When tetragonal GaMg<sub>2</sub>Ba (space group P4/nmm) is calculated with DFT-r2SCAN, the field gradient Vzz (Ba) is 7.69 ×10²¹ V/m², the field gradient's asymmetry (Ba) is 0.00, the quadrupole coupling size (Ba) is 43.9 MHz, the highest NQR line (Ba) is 21.9 MHz, the field gradient Vzz (Ga) is 2.03 ×10²¹ V/m² and the field gradient's asymmetry (Ga) is 0.00.
We ran r²SCAN+rVV10 on C26H37ClO6SSi (space group P1) and found that its field gradient Vzz (Cl) is 37.9 ×10²¹ V/m², its field gradient's asymmetry (Cl) is 0.10, its quadrupole coupling size (Cl) is 74.9 MHz and its highest NQR line (Cl) is 37.5 MHz.
We ran DFT-r2SCAN on orthorhombic RhBaGe<sub>2</sub> (space group Cmcm) and found that its field gradient Vzz (Ba) is 1.98 ×10²¹ V/m², its field gradient's asymmetry (Ba) is 0.76, its quadrupole coupling size (Ba) is 11.3 MHz, its highest NQR line (Ba) is 6.18 MHz, its field gradient Vzz (Rh) is 3.71 ×10²¹ V/m² and its field gradient's asymmetry (Rh) is 0.96.
We ran DFT-r2SCAN on rhombohedral SnAg<sub>2</sub>Ba (space group R-3m) and found that its field gradient Vzz (Sn) is -5.81 ×10²¹ V/m² and its field gradient's asymmetry (Sn) is 0.00.
When K2CdNiF6 (space group Fm-3m) is calculated with r²SCAN+U, the field gradient Vzz (K) is 0.00 ×10²¹ V/m², the field gradient Vzz (Cd) is 0.018 ×10²¹ V/m², the field gradient's asymmetry (Cd) is 0.00, the field gradient Vzz (Ni) is 0.00 ×10²¹ V/m², the field gradient Vzz (F) is 8.95 ×10²¹ V/m² and the field gradient's asymmetry (F) is 0.00.
We ran DFT-r2SCAN on monoclinic Sn<sub>2</sub>PaNa<sub>3</sub>S<sub>6</sub> (space group C2/m) and found that its field gradient Vzz (Pa) is 13.5 ×10²¹ V/m², its field gradient's asymmetry (Pa) is 0.22, its field gradient Vzz (Sn) is 0.33 ×10²¹ V/m² and its field gradient's asymmetry (Sn) is 0.04.
When Pd7SnP2 (space group I4/mmm) is calculated with DFT-r2SCAN, the field gradient Vzz (Sn) is 0.41 ×10²¹ V/m², the field gradient's asymmetry (Sn) is 0.00, the field gradient Vzz (P) is 0.49 ×10²¹ V/m² and the field gradient's asymmetry (P) is 0.00.
When cubic Hg<sub>3</sub>S<sub>2</sub>F<sub>2</sub> (space group I2<sub>1</sub>3) is calculated with DFT-r2SCAN, the field gradient Vzz (S) is -3.17 ×10²¹ V/m², the field gradient's asymmetry (S) is 0.00, the quadrupole coupling size (S) is 5.31 MHz, the highest NQR line (S) is 2.66 MHz, the field gradient Vzz (F) is -1.91 ×10²¹ V/m² and the field gradient's asymmetry (F) is 0.00.
When Cs2SeI (space group I4/mmm) is calculated with r²SCAN+rVV10, the field gradient Vzz (I) is -7.04 ×10²¹ V/m², the field gradient's asymmetry (I) is 0.00, the quadrupole coupling size (I) is 117 MHz and the highest NQR line (I) is 35.1 MHz.
We ran DFT-r2SCAN on tetragonal AgLaPF (space group P4/nmm) and found that its field gradient Vzz (La) is 6.86 ×10²¹ V/m², its field gradient's asymmetry (La) is 0.00, its quadrupole coupling size (La) is 34.2 MHz, its highest NQR line (La) is 7.32 MHz, its field gradient Vzz (Ag) is -0.75 ×10²¹ V/m² and its field gradient's asymmetry (Ag) is 0.00.
We ran DFT-r2SCAN on Ba2Pt3Sn5 (space group Ibam) and found that its field gradient Vzz (Ba) is 3.09 ×10²¹ V/m², its field gradient's asymmetry (Ba) is 0.33, its quadrupole coupling size (Ba) is 17.7 MHz and its highest NQR line (Ba) is 8.99 MHz.
When orthorhombic La<sub>3</sub>AsO<sub>6</sub> (space group Cmc2<sub>1</sub>) is calculated with DFT-r2SCAN, the field gradient Vzz (As) is -24.2 ×10²¹ V/m², the field gradient's asymmetry (As) is 0.00, the quadrupole coupling size (As) is 182 MHz and the highest NQR line (As) is 90.8 MHz.
When monoclinic CaTlPO<sub>4</sub> (space group P2<sub>1</sub>/m) is calculated with r²SCAN+rVV10, the field gradient Vzz (P) is -0.86 ×10²¹ V/m² and the field gradient's asymmetry (P) is 0.21.
We ran r²SCAN+rVV10 on monoclinic In<sub>2</sub>ZnCl<sub>2</sub>F<sub>2</sub> (space group C2/m) and found that its field gradient Vzz (Zn) is -1.30 ×10²¹ V/m², its field gradient's asymmetry (Zn) is 0.33, its quadrupole coupling size (Zn) is 3.83 MHz, its highest NQR line (Zn) is 1.13 MHz, its field gradient Vzz (In) is -5.75 ×10²¹ V/m² and its field gradient's asymmetry (In) is 0.17.
When monoclinic C<sub>8</sub>H<sub>7</sub>NO<sub>2</sub> (space group P2<sub>1</sub>) is calculated with r²SCAN+rVV10, the field gradient Vzz (N) is -5.93 ×10²¹ V/m², the field gradient's asymmetry (N) is 0.38, the quadrupole coupling size (N) is 2.93 MHz and the highest NQR line (N) is 2.48 MHz.
We ran DFT-r2SCAN on trigonal TcTl<sub>2</sub>F<sub>6</sub> (space group P-3m1) and found that its field gradient Vzz (F) is 10.3 ×10²¹ V/m² and its field gradient's asymmetry (F) is 0.14.